DFT results

1. barium calcium tungstate (Ba2CaWO6) [C2/m, #12]: r²SCAN constant-volume heat capacity (Cv, 50 K) 55 J/(mol K), constant-volume heat capacity (Cv, 100 K) 110 J/(mol K), constant-volume heat capacity (Cv, 200 K) 173 J/(mol K), constant-volume heat capacity (Cv, 298 K) 204 J/(mol K), constant-volume heat capacity (Cv, 600 K) 235 J/(mol K), constant-volume heat capacity (Cv, 1000 K) 244 J/(mol K)